Computed values

r²SCAN+U run on Pu3Cl3F5 [P-62m] finished: E_f = -3.40 eV/atom
r²SCAN run on ZrCaSi2O7 [C2], at 300 K finished: lattice thermal conductivity κL = 3.3 W/m-K, lattice thermal conductivity κ_pure of isotopically pure material = 3.3 W/m-K, lattice thermal conductivity of a polycrystal with 100 nm grains = 2.7 W/m-K, lattice thermal diffusivity = 1.5 mm²/s, volumetric heat capacity at constant volume = 2.25 MJ/(m³ K), anharmonic phonon line width in % of frequency (heat-capacity-weighted average) = 3.2